Simulation summary

RbHS₂O₇ (P2₁/c) by DFT-r2SCAN => elastic constant C46 0.4 GPa
Mg₅In₅Ga₂ (C2/m) by DFT-r2SCAN => elastic constant C11 60.6 GPa, elastic constant C12 40.9 GPa, elastic constant C13 40.1 GPa, elastic constant C22 74.6 GPa, elastic constant C23 34.3 GPa, elastic constant C33 72.6 GPa
SrCdB₂O₅ (C2/c) by DFT-r2SCAN => elastic constant C11 158 GPa, elastic constant C12 76.0 GPa, elastic constant C13 68.4 GPa, elastic constant C22 138 GPa, elastic constant C23 59.1 GPa, elastic constant C33 149 GPa
C13H9CoN5O5 (C2/c) by r2SCAN+rVV10 => elastic constant C44 11.8 GPa, elastic constant C55 19.5 GPa, elastic constant C66 13.8 GPa, elastic constant C15 -38.8 GPa, elastic constant C25 -7.4 GPa, elastic constant C35 -6.4 GPa